Simulation summary

## alpha-CaSiN₂
DFT (r2SCAN) results
mean Bader charge (Ca): 1.49 e
mean Bader charge (Si): 3.16 e
mean Bader charge (N): -2.32 e

## tetragonal Y₄ScIn₅ in P4/mmm
DFT (r2SCAN) results
mean Bader charge (Y): 1.39 e
mean Bader charge (Sc): 1.34 e
mean Bader charge (In): -1.38 e

## monoclinic Na₂Ca₃PaS₆ in C2/m
DFT (r2SCAN) results
mean Bader charge (Na): 0.86 e
mean Bader charge (Ca): 1.52 e
mean Bader charge (Pa): 2.25 e
mean Bader charge (S): -1.42 e

## β-BaCu₄S₃
DFT (r2SCAN) results
mean Bader charge (Ba): 1.46 e
mean Bader charge (Cu): 0.40 e
mean Bader charge (S): -1.02 e

## monoclinic Ti₂Pd₃Au₄ in C2/m
DFT (r2SCAN) results
mean Bader charge (Ti): 1.61 e
mean Bader charge (Pd): -0.35 e
mean Bader charge (Au): -0.54 e

## orthorhombic SrCdGeS₄ in Ama2
r2SCAN+rVV10 results
mean Bader charge (Sr): 1.58 e
mean Bader charge (Cd): 0.95 e
mean Bader charge (Ge): 1.43 e
mean Bader charge (S): -0.99 e

## orthorhombic Y₃PdN in Cmcm
DFT (r2SCAN) results
mean Bader charge (Y): 1.46 e
mean Bader charge (Pd): -2.35 e
mean Bader charge (N): -2.05 e

## monoclinic CsBe₂Cl₅ in C2
r2SCAN+rVV10 results
mean Bader charge (Cs): 0.89 e
mean Bader charge (Be): 1.72 e
mean Bader charge (Cl): -0.87 e

## K2LiSbI6 in R3
r2SCAN+rVV10 results
mean Bader charge (K): 0.85 e
mean Bader charge (Li): 0.91 e
mean Bader charge (Sb): 1.09 e
mean Bader charge (I): -0.62 e

## Sr2YZrAs4 in P2/m
r2SCAN+rVV10 results
mean Bader charge (Sr): 1.40 e
mean Bader charge (Y): 1.80 e
mean Bader charge (Zr): 1.84 e
mean Bader charge (As): -1.61 e

## monoclinic C₁₆H₁₄MnN₈ in P2₁/c
r2SCAN+rVV10 results
mean Bader charge (Mn): 1.58 e
mean Bader charge (C): 0.57 e
mean Bader charge (N): -1.44 e
mean Bader charge (H): 0.06 e

## orthorhombic Mn₃Fe in Pmmm
DFT (r2SCAN) results
mean Bader charge (Mn): 0.10 e
mean Bader charge (Fe): -0.29 e